DFT results

## Zr8Sc2O19 (P-4m2)
r²SCAN results
remark: signs depend on the cell's orientation
ionic part of the EO coefficient r51: -0.58 pm/V
ionic part of the EO coefficient r13: -0.04 pm/V

## MgAgYF6 (P4_2nm)
r²SCAN results
remark: signs depend on the cell's orientation
ionic part of the EO coefficient r51: 0.71 pm/V
ionic part of the EO coefficient r33: -0.80 pm/V
ionic part of the EO coefficient r13: 0.59 pm/V

## Mg5TeSe4 (I-4m2)
r2SCAN and r2SCAN+rVV10 results
remark: signs depend on the cell's orientation
ionic part of the EO coefficient r13: -0.60 pm/V
ionic part of the EO coefficient r51: -0.63 pm/V